Computed values

Q: What does r²SCAN+rVV10 give for Ba6Bi2IBr3 (space group C2/m)?
A: The bismuth electric field gradient (Vzz) is 9.83 ×10²¹ V/m², the EFG asymmetry parameter η at the Bi site is 0.85, the magnitude of the Bi quadrupole coupling constant is 100 MHz, the maximum bismuth nuclear quadrupole resonance (NQR) frequency is 15.7 MHz, the iodine electric field gradient (Vzz) is -5.77 ×10²¹ V/m² and the EFG asymmetry parameter η at the I site is 0.72.

Task: estimate the r²SCAN+U result for CaMgMnO4F (space group C2/c).
Answer: density 3.47 g/cc

Q: What does HSE06+SOC give for an In0.1875Ga0.8125As0.6875Sb0.3125/Al0.5Ga0.5As0.4375Sb0.5625 heterostructure, pseudomorphic on InP(001)?
A: The CBM of Al0.5Ga0.5As0.4375Sb0.5625 relative to In0.1875Ga0.8125As0.6875Sb0.3125 is 0.763 eV, the VBM of In0.1875Ga0.8125As0.6875Sb0.3125 relative to Al0.5Ga0.5As0.4375Sb0.5625 is 0.0552 eV, the calculated energy gap of In0.1875Ga0.8125As0.6875Sb0.3125 is 0.569 eV and the calculated energy gap of Al0.5Ga0.5As0.4375Sb0.5625 is 1.39 eV.

Q: What does HSE give for AuKS5(100) (space group Ibam) (outermost layer 4 S, subsurface S, from the bulk band edges)?
A: The surface ionization potential is 6.29 eV.

Q: What does HSE06+D3(BJ) give for ordered In0.75Ga0.25Se0.75S0.25 (space group R3m)?
A: The calculated Eg (direct) is 1.290 eV.

Q: What does r²SCAN+rVV10 give for AuSbO (space group P-1)?
A: The mean atomic volume is 19.1 Å³ per atom.

Task: estimate the r²SCAN result for Al3In3NP5 (space group P3m1) (at 4.5 GPa).
Answer: frequency of the lowest Γ-point optical mode (negative values denote imaginary frequencies) 37.66 cm⁻¹

Task: estimate the r²SCAN result for Y4MgRh5 (space group P4/mmm).
Answer: ρλ figure of merit along the worst transport axis 19.8 ×10⁻¹⁶ Ω m²

Task: estimate the r²SCAN+rVV10 with HSE06 band edges result for a substitutional O impurity at the Sb site in AgBaSb (space group P63/mmc) (growth conditions giving the lowest defect formation energy).
Answer: formation energy at the VBM for charge state +1 3.44 eV, formation energy at the VBM for charge state 0 3.00 eV, formation energy at the VBM for charge state -1 3.01 eV, formation energy at the VBM for charge state -2 3.57 eV and formation energy at the VBM for charge state -3 4.38 eV

Task: estimate the r²SCAN result for GaZn4Au2 (space group C2/m).
Answer: per-atom electron population of the occupied Ga(4p) states 3.1 and occupied Ga 4p band center relative to the Fermi level -4.29 eV

Task: estimate the HSE result for ScCoKBr6 (space group C2).
Answer: calculated VBM–CBM gap 3.90 eV

Task: estimate the r²SCAN result for ordered Mg2Sn0.5Si0.5 (space group R-3m).
Answer: ΔE_hull 20 meV per atom, cohesive energy (E_coh) 2.67 eV/atom, density 2.88 g/cc and SOC-corrected formation energy -0.212 eV/atom

Task: estimate the r²SCAN+SOC result for hole-type charge carriers in Ba4O3 (space group P-43m) (remark: The undoped crystal's own electrons and holes change the coefficient by 10 μV/K or more up to 10¹⁸ per cm³ at 300 K, up to 10¹⁹ at 600 K and up to 10²⁰ at 900 K, and the second set's often at heavier doping and lower temperature too. Those values, of which some even have their sign reversed, hang on the gap, and on giving electrons and holes the same relaxation time. r2SCAN usually makes a gap too narrow. HSE06 gives these bands a gap of 0.46 eV).
Answer: S at carrier concentration 1e+18 cm⁻³ and T = 600 K -40 μV/K, S at carrier concentration 1e+19 cm⁻³ and T = 600 K 170 μV/K, S at carrier concentration 1e+20 cm⁻³ and T = 600 K 248 μV/K and S at carrier concentration 1e+21 cm⁻³ and T = 600 K 101 μV/K

Q: What does r²SCAN give for a substitutional Si impurity at the In site in SnInY4C2 (space group P-6m2) (1 out of 4)?
A: The a is 3.635 Å, the lattice parameter c is 15.81 Å and the volume change per atom is -0.641 %.

Task: estimate the r²SCAN result for NiMoTi3 (space group Cmcm).
Answer: bulk elastic modulus 159 GPa

Task: estimate the HSE result for Ca2CdZnSe4 (space group R3m).
Answer: calculated VBM–CBM gap 2.11 eV

Q: What does r²SCAN+rVV10 give for La2Se3 (space group Pnma) (calculated at 300 K)?
A: The median free path ℓ of the phonons that carry heat is 15 nm, the median speed of heat-carrying phonons is 1.9 km/s and the median relaxation time of heat-carrying phonons is 8.0 ps.

Task: estimate the HSE result for a F–Hf defect pair (F_O–Hf_Y) in bixbyite Y2O3.
Answer: binding energy (energy cost of separating the pair) for Fermi level at the host's own trapped hole's level -0.42 eV, binding energy (energy cost of separating the pair) for Fermi energy at mid-gap -0.42 eV, binding energy (energy cost of separating the pair) for Fermi energy at the conduction band edge 0.15 eV and binding energy (energy cost of separating the pair) for neutral pair from neutral constituents 0.54 eV

Q: What does r²SCAN give for In2Ca2Sr2N (space group I41/amd)?
A: The strontium 4d density of states at the Fermi energy per eV per strontium atom is 0.46, the calcium 3d density of states at the Fermi energy per eV per calcium atom is 0.16, the indium 5s density of states at the Fermi energy per eV per indium atom is 0.005, the indium 5p density of states at the Fermi energy per eV per indium atom is 0.77 and the nitrogen 2p density of states at the Fermi energy per eV per nitrogen atom is 0.041.

Q: What does rVV10 give for ordered GaTe0.25Se0.5S0.25 (space group Pm)?
A: The frequency of the lowest Γ-point optical mode (negative values denote imaginary frequencies) is 52.45 cm⁻¹.

Q: What does r²SCAN+rVV10 give for GaBiSr2Se5 (space group Cmc21)?
A: The mean Sr on-site force constant is 63 N/m, the mean Bi on-site force constant is 106 N/m, the mean Ga on-site force constant is 144 N/m and the mean Se on-site force constant is 90 N/m.

Task: estimate the PET-MAD-S 1.6 (machine-learned potential) result for ordered In0.75Ga0.25Sb (space group I-42m) (-1% [110] uniaxial strain).
Answer: mean atomic volume 33.2 Å³ per atom

Q: What does r²SCAN give for NbRh (space group Pmma)?
A: The formation energy from the elements is -0.45 eV/atom.

Q: What does r²SCAN give for CuIrYGe2 (space group I-4m2)?
A: The Cu–Ge nearest-neighbor distance is 2.44 Å, the Ir–Ge nearest-neighbor distance is 2.44 Å and the Y–Ge nearest-neighbor distance is 3.16 Å.

Q: What does r²SCAN+rVV10 give for C32H26O6 (space group P-1)?
A: The electron DOS mass mde is 2.7 m0, the CB effective density of states at 300 K is 1.1e+20 per cm³, the energy separation to the next conduction band is 0.21 eV, the hole effective mass is 5.0 m0, the valence-band density-of-states effective mass is 5.8 m0 and the effective valence band density of states (300 K) is 3.5e+20 per cm³.

Task: estimate the r²SCAN result for Ta2Rh5Pt (space group Pbam).
Answer: reflectance at 450 nm 60 %, reflectance at 550 nm 62 %, reflectance at 633 nm 59 % and reflectance at 650 nm 57 %

Task: estimate the r²SCAN result for Cs2HAsO4·2H2O (space group P21/c).
Answer: ΔE_hull 0.0 meV per atom, cohesive energy (E_coh) 3.79 eV/atom and density 3.64 g/cc

Q: What does r²SCAN+rVV10 shifted to the HSE06 gap give for SrLiRbCl4 (space group P21/m)?
A: The RI (long-wavelength limit) is 1.64, the high-frequency relative permittivity is 2.68, the n at 589 nm is 1.66, the Δn(λ → ∞) is 0.018, the refractive-index anisotropy at 589 nm is 0.019 and the Abbe coefficient is 49.

Q: What does HSE give for YLi2PO (space group P4/mmm)?
A: The calculated direct gap Eg^dir is 0.56 eV, the bandgap calculated with spin–orbit coupling (SOC) is 0.52 eV and the calculated smallest direct gap including spin–orbit coupling (SOC) is 0.52 eV.

Task: estimate the HSE result for InBiCa2O6 (space group R-3).
Answer: calculated direct gap Eg^dir 2.46 eV, bandgap calculated with spin–orbit coupling (SOC) 2.42 eV and calculated smallest direct gap including spin–orbit coupling (SOC) 2.46 eV

Q: What does r²SCAN give for InW3 (space group Cmcm)?
A: The formation energy from the elements is 0.04 eV/atom.

Q: What does r²SCAN+U+rVV10 give for Mn2AgTlBr8 (space group P-3)?
A: The D(EF) with spin-orbit interaction is 0.21 per eV per atom.